compound; symmetry; functional; high-frequency relative permittivity; ionic permittivity; RI; optical birefringence; below-bandgap Fresnel reflectance; electronic polarisability [Å³ per formula unit]
ScSnNbO6; P42nm; r2SCAN meta-GGA; 4.82; 22.3; 2.20; 0.129; 0.140; 14.4